Simulation summary

HSE06 predicts that Pb₂RaCl₆ (#150) has a calculated minimum direct band gap of 4.12 eV.
r²SCAN+U gives PbFeO2F (P4mm) a calculated minimum direct band gap of 2.66 eV.
HSE06 predicts that Ta₂Hf₃Zn₂O₁₃ (#1) has a calculated minimum direct band gap of 5.16 eV, a ρ of 9.28 g cm⁻³ and an energy above the lowest-energy combination of other phases of 69 meV/atom.
HSE06 gives Zn2AsPSe6 (P31m) a calculated minimum direct band gap of 1.49 eV.
r²SCAN+U+rVV10 gives double perovskite MoMnBa₂O₆ (#225) a calculated minimum direct band gap of 1.43 eV.
HSE06 predicts that CaSiP2 (I-42d) has a calculated minimum direct band gap of 2.28 eV, a ρ of 2.50 g cm⁻³ and an energy above the lowest-energy combination of other phases of 28 meV/atom.
HSE06 gives CsF₅ (#44) a calculated minimum direct band gap of 4.48 eV.
HSE06 predicts that Au₃TeBr (#160) has a calculated minimum direct band gap of 2.89 eV.
r²SCAN+rVV10 predicts that Al₂InRbTe₅ (#8) has a calculated minimum direct band gap of 1.30 eV.
Experimentally, SiC (cubic, F-43m) has a smallest direct gap of 6.0 eV (300 K). HSE06 predicts that silicon carbide (#58) has a calculated minimum direct band gap of 3.75 eV.
HSE06 predicts that Sn₂RhTlS₆ (#63) has a calculated minimum direct band gap of 1.97 eV.
Experiment gives PtPbF6 (BaGeF6 type, R-3m) a density of 7.98 g/cm³ (powder). HSE06 gives PtPbF₆ (#148) a calculated minimum direct band gap of 4.56 eV, a ρ of 7.80 g cm⁻³ and an energy above the lowest-energy combination of other phases of 20 meV/atom.